First-principles data

Tl3HoSb2Se6 [C2/m]; r2SCAN+rVV10 shifted to the HSE06 gap; static refractive index n(0): 3.72; electronic contribution to the dielectric constant: 13.8; refractive index at a wavelength of 589 nm: 4.98; Δn(λ → ∞): 0.070; birefringence at 589 nm: 0.095; photon energy at which the direct absorption coefficient reaches 1 μm⁻¹: 1.58 eV
C$_{34}$H$_{26}$O$_{4}$ [P$\bar{1}$, #2]; r2SCAN+rVV10 shifted to the HSE06 gap; static refractive index n(0): 2.00; electronic contribution to the dielectric constant: 4.01; Δn(λ → ∞): 0.709; birefringence at 589 nm: 0.333; photon energy at which the direct absorption coefficient reaches 1 μm⁻¹: 1.88 eV; calculated absorption threshold measured from the band-gap energy: 0.03 eV
Ag2Cr3TaS8 [P1]; r2SCAN shifted to the HSE06 gap; static refractive index n(0): 2.88; electronic contribution to the dielectric constant: 8.28; refractive index at a wavelength of 589 nm: 3.51; Δn(λ → ∞): 0.277; birefringence at 589 nm: 0.626; photon energy at which the direct absorption coefficient reaches 1 μm⁻¹: 1.83 eV
Mg$_{3}$In$_{2}$Se$_{6}$ [R3, #146]; r2SCAN+rVV10 shifted to the HSE06 gap; static refractive index n(0): 2.32; electronic contribution to the dielectric constant: 5.38; refractive index at a wavelength of 589 nm: 2.52; Δn(λ → ∞): 0.025; birefringence at 589 nm: 0.016; photon energy at which the direct absorption coefficient reaches 1 μm⁻¹: 2.36 eV
ScInVCl$_{6}$ [P$\bar{3}$1c, #163]; r2SCAN+U+rVV10 shifted to the HSE06 gap; static refractive index n(0): 1.89; electronic contribution to the dielectric constant: 3.56; refractive index at a wavelength of 589 nm: 1.95; Δn(λ → ∞): 0.015; birefringence at 589 nm: 0.017; V$_{d}$: 16
C$_{3}$H$_{6}$N$_{8}$Na$_{2}$O$_{4}$ [P$\bar{1}$, #2]; r2SCAN+rVV10 shifted to the HSE06 gap; static refractive index n(0): 1.66; electronic contribution to the dielectric constant: 2.77; refractive index at a wavelength of 589 nm: 1.70; Δn(λ → ∞): 0.354; birefringence at 589 nm: 0.395; V$_{d}$: 26
Rb$_{3}$NpO$_{4}$(OH)$_{2}$·H$_{2}$O [P2$_{1}$/c, #14]; r2SCAN shifted to the HSE06 gap; static refractive index n(0): 1.70; electronic contribution to the dielectric constant: 2.90; refractive index at a wavelength of 589 nm: 1.73; Δn(λ → ∞): 0.112; birefringence at 589 nm: 0.119; V$_{d}$: 35
Bi$_{2}$InO$_{4}$Cl [P4/mmm, #123]; r2SCAN shifted to the HSE06 gap; static refractive index n(0): 2.23; electronic contribution to the dielectric constant: 4.98; refractive index at a wavelength of 589 nm: 2.31; Δn(λ → ∞): 0.082; birefringence at 589 nm: 0.080; V$_{d}$: 20
AcCu$_{2}$GaS$_{4}$ [I222, #23]; r2SCAN shifted to the HSE06 gap; static refractive index n(0): 2.58; electronic contribution to the dielectric constant: 6.64; refractive index at a wavelength of 589 nm: 2.78; Δn(λ → ∞): 0.075; birefringence at 589 nm: 0.097; photon energy at which the direct absorption coefficient reaches 1 μm⁻¹: 2.49 eV
Cs$_{6}$HgBr$_{5}$ [C2/m, #12]; r2SCAN+rVV10 shifted to the HSE06 gap; static refractive index n(0): 1.88; electronic contribution to the dielectric constant: 3.53; refractive index at a wavelength of 589 nm: 1.72; Δn(λ → ∞): 0.243; birefringence at 589 nm: 0.159; photon energy at which the direct absorption coefficient reaches 1 μm⁻¹: 0.67 eV
Tl3Sr2NpS6 [C2/m]; r2SCAN+rVV10 shifted to the HSE06 gap; static refractive index n(0): 2.64; electronic contribution to the dielectric constant: 6.97; refractive index at a wavelength of 589 nm: 3.20; Δn(λ → ∞): 0.204; birefringence at 589 nm: 0.419; photon energy at which the direct absorption coefficient reaches 1 μm⁻¹: 1.56 eV
Fr$_{3}$AuS$_{2}$ [R$\bar{3}$c, #167]; r2SCAN+rVV10 shifted to the HSE06 gap; static refractive index n(0): 2.01; electronic contribution to the dielectric constant: 4.02; refractive index at a wavelength of 589 nm: 2.10; Δn(λ → ∞): 0.211; birefringence at 589 nm: 0.258; photon energy at which the direct absorption coefficient reaches 1 μm⁻¹: 3.34 eV